| Compound | Space group | Case | Functional | Result |
|---|---|---|---|---|
| Nb2Au2Al | Cmmm | - | r²SCAN | states at the Fermi level 0.72 per eV per atom |
| strontium zinc oxide (SrZnO₂) | R-3m, #166 | - | AFQMC | cohesive energy 4.300 eV/atom |
| Ag4Al | Immm | at 10 GPa | EAM (force field) | volume 15.6 Å³ per atom |
| Cd₅HgO₆ | C2/m, #12 | - | r2SCANh | net moment 0.00 μB per atom |
| Al₂AgPtLa | P4/nmm, #129 | - | PBEsol + SOC | resistivity at 300 K (a) 30 μΩ cm; resistivity at 300 K (c) 120 μΩ cm |
| Rh₂Ni₂WNb | Imm2, #44 | - | SevenNet-l3i5 (machine-learned potential) | lowest optical phonon at the zone centre (negative if imaginary) -84.66 cm⁻¹ |
| Na4CuO3 | Cc | - | r2SCAN+U | mean spins with what they induce (Cu) 1 μB |
| ZrHf₂SSe₅ | Cm, #8 | - | LDA | hole mass (harmonic mean over directions) 0.257 m_e |